Calculated properties

| compound | symmetry | functional | remark | energy of formation [eV/atom] | measured |
|---|---|---|---|---|---|
| MnWSiS6 | Pc, No. 7 | r²SCAN+rVV10 | - | -0.79 | - |
| Ag3TaS4 | Pmn2_1, No. 31 | r2SCAN meta-GGA | - | -0.57 | - |
| TmAuIn | P-62m, No. 189 | r2SCAN meta-GGA | - | -0.86 | - |
| WSi2C3 | P3m1, No. 156 | DFT (PBEsol) | - | 0.12 | - |
| HgAlTeI | P3m1 | DFT (PBEsol) | doubtful: it relaxed to a cell whose proportions differ from the given one's by over 8% | -0.37 | - |
| Cs5SnAs3 | Pnma | r²SCAN+rVV10 | - | -0.60 | - |
| CeAgCd2 | P4_2/mmc, No. 131 | SevenNet-0 (machine-learned potential) | - | -0.10 | - |
| Gd2S3-type scandium sesquioxide | - | HSE06 hybrid DFT | - | -3.58 | Sc2O3 (Ia-3): formation enthalpy = -1906.7 kJ/mol (298 K) |
| Ba5PuN4F2 | Amm2, No. 38 | r2SCAN meta-GGA | - | -1.69 | - |
| Y2Mn2O5 | Cm, No. 8 | r²SCAN+U | - | -2.93 | - |
| Sr2CdNBi | P4/mmm, No. 123 | PET-MAD-S 1.6 (machine-learned potential) | - | -0.76 | - |
| Rh3P3I5F | P31m, No. 157 | DFT-LDA | - | -0.75 | - |
| TlBiCo2Cl8 | R-3, No. 148 | r²SCAN+U+rVV10 | - | -1.05 | - |
| Zr3Te2 | I4/mmm | r²SCAN+D4 | - | -0.85 | - |
| BaCe2CuSe5 | I4/mcm, No. 140 | r²SCAN+rVV10 | - | -1.85 | - |
| Sr5Ga2Al3Sn | P-6m2, No. 187 | r2SCAN meta-GGA | - | -0.52 | - |